Simulation summary

orthorhombic LaMgIrZn<sub>2</sub> (Imm2); r²SCAN; product of resistivity and electron mean free path along the least favourable axis: 18.2 ×10⁻¹⁶ Ω m²
tetragonal Ti<sub>2</sub>MoNi<sub>9</sub> (P4/mmm); r²SCAN; product of resistivity and electron mean free path along the least favourable axis: 52.8 ×10⁻¹⁶ Ω m²; current spin polarisation P: 10 %
monoclinic Sc<sub>2</sub>W<sub>2</sub>C<sub>3</sub> (C2/m); r²SCAN; product of resistivity and electron mean free path along the least favourable axis: 40.3 ×10⁻¹⁶ Ω m²
Ba2MgZn7 (P-4m2); r²SCAN; product of resistivity and electron mean free path along the least favourable axis: 19.2 ×10⁻¹⁶ Ω m²
tetragonal Sr<sub>2</sub>Ir<sub>4</sub>ZnGe<sub>3</sub> (P-4m2); r²SCAN; product of resistivity and electron mean free path along the least favourable axis: 31.1 ×10⁻¹⁶ Ω m²
rhombohedral IrPt<sub>4</sub> (R-3m); r²SCAN; product of resistivity and electron mean free path along the least favourable axis: 6.78 ×10⁻¹⁶ Ω m²
monoclinic SrPdGa<sub>11</sub> (C2/m); r²SCAN; product of resistivity and electron mean free path along the least favourable axis: 17.6 ×10⁻¹⁶ Ω m²
monoclinic NiPd<sub>2</sub>Te<sub>4</sub> (C2/m); r²SCAN; product of resistivity and electron mean free path along the least favourable axis: 19.9 ×10⁻¹⁶ Ω m²
orthorhombic Sc<sub>6</sub>Ni<sub>5</sub>Ge (Cmmm); r²SCAN; product of resistivity and electron mean free path along the least favourable axis: 12.5 ×10⁻¹⁶ Ω m²
tetragonal Y<sub>2</sub>FeIr<sub>3</sub>P<sub>4</sub> (P-4m2); r²SCAN; product of resistivity and electron mean free path along the least favourable axis: 71.2 ×10⁻¹⁶ Ω m²
orthorhombic TaCrB (Pnma); r²SCAN; product of resistivity and electron mean free path along the least favourable axis: 22.5 ×10⁻¹⁶ Ω m²
trigonal MnRhTiO<sub>6</sub> (P-31c); r2SCAN+U; product of resistivity and electron mean free path along the least favourable axis: 100 ×10⁻¹⁶ Ω m²; current spin polarisation P: 100 %
rhombohedral LaIr<sub>3</sub> (R-3m); r²SCAN; product of resistivity and electron mean free path along the least favourable axis: 17.4 ×10⁻¹⁶ Ω m²
Ca3Pd7In2 (R-3m); r²SCAN; product of resistivity and electron mean free path along the least favourable axis: 25.9 ×10⁻¹⁶ Ω m²
Ru3Ir (P63/mmc); r²SCAN; product of resistivity and electron mean free path along the least favourable axis: 5.68 ×10⁻¹⁶ Ω m²
orthorhombic LaYGe<sub>2</sub> (Pmc2<sub>1</sub>); r²SCAN; product of resistivity and electron mean free path along the least favourable axis: 42.0 ×10⁻¹⁶ Ω m²; current spin polarisation P: 12 %
orthorhombic Y<sub>4</sub>Si<sub>7</sub> (Pmm2); r²SCAN; product of resistivity and electron mean free path along the least favourable axis: 40.1 ×10⁻¹⁶ Ω m²
hexagonal Hf<sub>6</sub>CuSb<sub>2</sub> (P-62m); r²SCAN; product of resistivity and electron mean free path along the least favourable axis: 63.1 ×10⁻¹⁶ Ω m²
monoclinic Y<sub>6</sub>BiP<sub>3</sub>Se<sub>2</sub> (C2/m); r²SCAN; product of resistivity and electron mean free path along the least favourable axis: 30.5 ×10⁻¹⁶ Ω m²
HfNbSn (P4/nmm); r²SCAN; product of resistivity and electron mean free path along the least favourable axis: 26.4 ×10⁻¹⁶ Ω m²
Sr3Ni2 (Cmmm); r²SCAN; product of resistivity and electron mean free path along the least favourable axis: 45.8 ×10⁻¹⁶ Ω m²; current spin polarisation P: -15 %
monoclinic La<sub>3</sub>IrC<sub>4</sub> (C2/m); r²SCAN; product of resistivity and electron mean free path along the least favourable axis: 69.9 ×10⁻¹⁶ Ω m²
orthorhombic TiIn<sub>2</sub> (Cmmm); r²SCAN; product of resistivity and electron mean free path along the least favourable axis: 28.6 ×10⁻¹⁶ Ω m²
Ca3Mg (P63/mmc); r²SCAN; product of resistivity and electron mean free path along the least favourable axis: 20.8 ×10⁻¹⁶ Ω m²; current spin polarisation P: 17 %
tetragonal CaAg<sub>2</sub>Sn<sub>2</sub> (I4/mmm); r²SCAN; product of resistivity and electron mean free path along the least favourable axis: 19.2 ×10⁻¹⁶ Ω m²
monoclinic La<sub>7</sub>Fe<sub>4</sub>C<sub>9</sub> (C2/m); r²SCAN; product of resistivity and electron mean free path along the least favourable axis: 132 ×10⁻¹⁶ Ω m²
tetragonal Nb<sub>2</sub>Ru<sub>5</sub>B<sub>2</sub>Sb (P4/mbm); r²SCAN; product of resistivity and electron mean free path along the least favourable axis: 118 ×10⁻¹⁶ Ω m²
tetragonal ThZn<sub>4</sub> (I4/mmm); r²SCAN; product of resistivity and electron mean free path along the least favourable axis: 13.0 ×10⁻¹⁶ Ω m²
hexagonal PaSiB (P-6m2); r²SCAN; product of resistivity and electron mean free path along the least favourable axis: 16.0 ×10⁻¹⁶ Ω m²
orthorhombic Y<sub>5</sub>HfRh<sub>6</sub> (Immm); r²SCAN; product of resistivity and electron mean free path along the least favourable axis: 14.2 ×10⁻¹⁶ Ω m²
tetragonal Y<sub>2</sub>RhCu (P4/mmm); r²SCAN; product of resistivity and electron mean free path along the least favourable axis: 10.3 ×10⁻¹⁶ Ω m²
triclinic LaAu<sub>6</sub>Al<sub>3</sub> (P1); r²SCAN; product of resistivity and electron mean free path along the least favourable axis: 30.8 ×10⁻¹⁶ Ω m²